First-principles data

CoCu5 [P4/mmm] was studied in r2SCAN+rVV10, where its cell volume V equals 67.35 Å³ and its number of atoms in the cell equals 6. Within DFT (PBE), Ge2Si [Pmn2_1] is found to have a cell volume V of 272.8 Å³, a number of formula units Z of 4 and a volume per atom of 22.73 Å³. Within DFT (r2SCAN), LaIrAs [P6_3/mmc] is found to have a cell volume V of 133.2 Å³ and a number of atoms in the cell of 6. Within DFT (PBEsol), CuVSSe [Pmm2] is found to have a cell volume V of 77.76 Å³ and a number of formula units Z of 1. Within MACE-MPA-0 (machine-learned potential), Ba3GeO [Pm-3m] is found to have a cell volume V (Z = 1) of 157.2 Å³. Pb6HgSe3Te4 [R3m] was studied in HISS, where its cell volume V (hexagonal axes) equals 1729 Å³ and its number of formula units Z equals 3. orthorhombic copper germanate [Pmma] was studied in r2SCAN+rVV10, where its cell volume V (Z = 2) equals 116.9 Å³. Si2ZrTiO8 [Cmm2] was studied in MS-PBEl, where its cell volume V (24 atoms) equals 235.8 Å³. Within hybrid DFT (HSE06), Ni7Ge3Si [P-6m2] is found to have a cell volume V (11 atoms) of 129.7 Å³. AuSn5 [Cmmm] was studied in DFT (r2SCAN), where its cell volume V (12 atoms) equals 308.5 Å³ and its volume per atom equals 25.71 Å³. MoCr4Zn [F-43m] was studied in PET-OMat-S (machine-learned potential), where its cell volume V equals 308.4 Å³ and its number of atoms in the cell equals 24. Within r2SCAN+D3(BJ), NiSe2 [P-3m1] is found to have a cell volume V of 53.78 Å³ and a number of atoms in the cell of 3. Within hybrid DFT (HSE06), NaCd2GaO4 [I-42m] is found to have a cell volume V of 236.9 Å³ and a number of atoms in the cell of 16. RbKV2Cl8 [R-3] was studied in r2SCAN+U+rVV10, where its cell volume V (hexagonal axes, 36 atoms) equals 1062 Å³. Within DFT (r2SCAN), PdOs2O6 [Immm] is found to have a cell volume V of 412.2 Å³, a number of atoms in the cell of 36 and a volume per atom of 11.45 Å³. Within DFT (r2SCAN), PtCu6 [R-3m] is found to have a cell volume V (hexagonal axes) of 254.3 Å³ and a number of atoms in the cell of 21. PdGaSn [F-43m] was studied in hybrid DFT (HSE06), where its cell volume V equals 239.7 Å³, its number of atoms in the cell equals 12 and its volume per atom equals 19.98 Å³. ZrSnO4 [C2/c] was studied in DFT (PBEsol), where its cell volume V equals 273.3 Å³ and its number of formula units Z equals 4. Within hybrid DFT (HSE06), CdZnSi2As4 [I-4] is found to have a cell volume V (16 atoms) of 364.4 Å³. Cd5Hg2Se7 [R3m] was studied in Stillinger-Weber (force field), where its cell volume V (hexagonal axes, Z = 3) equals 1168 Å³ and its volume per atom equals 27.82 Å³. lithium hexafluorostannate (Li2SnF6) [P-31m] was studied in DFT (PBE), where its cell volume V equals 102.1 Å³ and its number of formula units Z equals 1. Within optB88-vdW, lanthanum tantalate (LaTaO4) [Cmmm] is found to have a cell volume V (Z = 2) of 180.3 Å³. Within r2SCAN+rVV10, La2SbTe3 [P4/nmm] is found to have a cell volume V of 377.4 Å³ and a number of formula units Z of 2. TlErCdCl6 [P-31c] was studied in r2SCAN+rVV10, where its cell volume V equals 539.5 Å³ and its number of atoms in the cell equals 18. Li2In [I4/mmm] was studied in rev-vdW-DF2, where its cell volume V (Z = 2) equals 109.2 Å³. Ti6Co3Al7 [Pmm2] was studied in MACE-MPA-0 (machine-learned potential), where its cell volume V (Z = 1) equals 235.5 Å³. ScTi5C4N2 [Pmmm] was studied in DFT (r2SCAN), where its cell volume V equals 123.5 Å³ and its number of atoms in the cell equals 12. Within DFT (r2SCAN), Cr2FeAl [Immm] is found to have a cell volume V (Z = 2) of 99.60 Å³. AlB3PAs3 [Pm] was studied in AM05, where its cell volume V (Z = 1) equals 121.6 Å³. TaNb2MoAs8 [Pm] was studied in DFT (PBEsol), where its cell volume V (12 atoms) equals 209.2 Å³. Within DFT (r2SCAN), Sn3In2Se6 [P-31m] is found to have a cell volume V of 303.7 Å³ and a number of atoms in the cell of 11. Mn3ZnN [Pm-3m] was studied in MACE-MPA-0 (machine-learned potential), where its cell volume V (Z = 1) equals 55.59 Å³.